Computed values

HSE06 with spin-orbit coupling gives Ba<sub>2</sub>SnSbN (R3m) a Rashba contribution to the spin texture at the valence band edge (HSE06) of 0.00 %.